DFT results

Ba₂HfN₄Ti [No. 99] was studied in r²SCAN, where its energy above hull equals 6 meV/atom, its cohesive energy equals 5.83 eV/atom, its density equals 6.83 g/cm³ and its formation energy with spin-orbit coupling equals -1.544 eV/atom.